Computed values

YLi2SbTe2Se2 (P2/m) | r2SCAN meta-GGA (remark: doubtful: the cell and its end members may not have kept one structure) | mixing energy relative to Li2YSbTe4 and Li2YSbSe4 in the P2/m structure: 47.54 meV/atom
TiGeTe6 (C2/m), As on Te's site, site 4i at 0.35 0 0.98, in the growth that favours it most | r2SCAN+rVV10 with HSE06 band edges | defect formation enthalpy with the Fermi energy at midgap: 0.19 eV